DFT results

At the TM level, SrCaNI (space group P-3m1, #164) shows a volume of the unit cell (Z = 2) of 196.4 Å³. At the AM05 level, Hf3ZrN (space group Pm-3m, #221) shows a unit cell volume (Z = 1) of 89.17 Å³. According to r2SCAN, LiCaCuF6 (space group R-3, #148) has a unit cell volume (hexagonal axes, 54 atoms) of 663.1 Å³. According to r²SCAN+rVV10, β-Cu2HgI4 (space group I-42m, #121) has a conventional cell volume (Z = 2) of 449.1 Å³. According to r²SCAN+rVV10, BaSrPH (space group Amm2, #38) has a unit cell volume of 217.7 Å³ and a number of formula units Z of 2. According to PBEsol, MgSnCSe (space group C2) has a unit-cell volume (Z = 4) of 331.0 Å³ and a volume per atom of 20.69 Å³. According to GFN1-xTB (tight binding), Pb3SnTe4 (space group C2/m) has a conventional cell volume of 460.2 Å³ and a number of formula units Z of 2. According to r²SCAN+rVV10, Sc2S5 (space group P-1, #2) has a unit-cell volume (Z = 3) of 482.2 Å³ and a volume per atom of 22.96 Å³.